DFT results

## Li2 Mg1 S4 Sb1 [Imma, orthorhombic], 121Sb Mössbauer spectrum
DFT (r2SCAN) results
Sb IS vs. InSb: -3.89 mm/s
quadrupole coupling eQV_zz at the Sb site: 3.91 mm/s
electric field gradient V_zz at Sb: -8.91 ×10²¹ V/m²
asymmetry parameter η of the Sb EFG tensor: 0.33

## CrFeSb [F-43m], 121Sb Mössbauer spectrum
DFT (r2SCAN) results
Sb IS vs. InSb: 2.07 mm/s
quadrupole coupling eQV_zz at the Sb site: 0.00 mm/s

## InSbO4 [I41md], 121Sb Mössbauer spectrum
DFT (r2SCAN) results
Sb IS vs. InSb: 7.92 mm/s
quadrupole coupling eQV_zz at the Sb site: -5.74 mm/s
electric field gradient V_zz at Sb: 13.1 ×10²¹ V/m²
asymmetry parameter η of the Sb EFG tensor: 0.19

## Ag12Sb4S13 [I-43m], 121Sb Mössbauer spectrum
DFT (r2SCAN) results
Sb IS vs. InSb: -3.05 mm/s
quadrupole coupling eQV_zz at the Sb site: 10.93 mm/s
electric field gradient V_zz at Sb: -24.9 ×10²¹ V/m²
asymmetry parameter η of the Sb EFG tensor: 0.00

## tetradymite-type Sb2Te2Se, 121Sb Mössbauer spectrum
r2SCAN+rVV10 results
Sb IS vs. InSb: -6.54 mm/s

## Y4SbAsSe2 [P2/m], 121Sb Mössbauer spectrum
r2SCAN+rVV10 results
Sb IS vs. InSb: 1.69 mm/s
quadrupole coupling eQV_zz at the Sb site: -0.69 mm/s
electric field gradient V_zz at Sb: 1.58 ×10²¹ V/m²
asymmetry parameter η of the Sb EFG tensor: 0.02

## Ni1 Sb1 Ti2 [P2_1/m, monoclinic], 121Sb Mössbauer spectrum
DFT (r2SCAN) results
Sb IS vs. InSb: 2.10 mm/s
quadrupole coupling eQV_zz at the Sb site: -0.97 mm/s
electric field gradient V_zz at Sb: 2.22 ×10²¹ V/m²
asymmetry parameter η of the Sb EFG tensor: 0.94

## BaCd2SbP [P3m1], 121Sb Mössbauer spectrum
r2SCAN+rVV10 results
Sb IS vs. InSb: 0.93 mm/s
quadrupole coupling eQV_zz at the Sb site: -0.95 mm/s
electric field gradient V_zz at Sb: 2.17 ×10²¹ V/m²
asymmetry parameter η of the Sb EFG tensor: 0.00

## K1 Pd2 Sb2 [C2/m, monoclinic], 121Sb Mössbauer spectrum
r2SCAN+rVV10 results
Sb IS vs. InSb: -0.37 mm/s
quadrupole coupling eQV_zz at the Sb site: -9.81 mm/s
electric field gradient V_zz at Sb: 22.4 ×10²¹ V/m²
asymmetry parameter η of the Sb EFG tensor: 0.03

## Cs1 Pa1 Pt2 Sb2 [P-3m1, trigonal], 121Sb Mössbauer spectrum
r2SCAN+rVV10 results
Sb IS vs. InSb: 1.05 mm/s
quadrupole coupling eQV_zz at the Sb site: 4.90 mm/s
electric field gradient V_zz at Sb: -11.2 ×10²¹ V/m²
asymmetry parameter η of the Sb EFG tensor: 0.00

## BaBiSb [P21/m], 121Sb Mössbauer spectrum
r2SCAN+rVV10 results
Sb IS vs. InSb: -1.07 mm/s
quadrupole coupling eQV_zz at the Sb site: 19.41 mm/s
electric field gradient V_zz at Sb: -44.3 ×10²¹ V/m²
asymmetry parameter η of the Sb EFG tensor: 0.21

## Ti2FeCoSb2 [P-4m2], 121Sb Mössbauer spectrum
DFT (r2SCAN) results
Sb IS vs. InSb: 2.90 mm/s
quadrupole coupling eQV_zz at the Sb site: 1.18 mm/s
electric field gradient V_zz at Sb: -2.69 ×10²¹ V/m²
asymmetry parameter η of the Sb EFG tensor: 0.51

## F6 Pd1 Sb1 [Fm-3m, cubic], 121Sb Mössbauer spectrum
DFT (r2SCAN) results
Sb IS vs. InSb: 4.08 mm/s
quadrupole coupling eQV_zz at the Sb site: 0.00 mm/s

## Ba3Sb2O8 [R-3m], 121Sb Mössbauer spectrum
DFT (r2SCAN) results
Sb IS vs. InSb: 6.26 mm/s
quadrupole coupling eQV_zz at the Sb site: 0.60 mm/s
electric field gradient V_zz at Sb: -1.37 ×10²¹ V/m²
asymmetry parameter η of the Sb EFG tensor: 0.00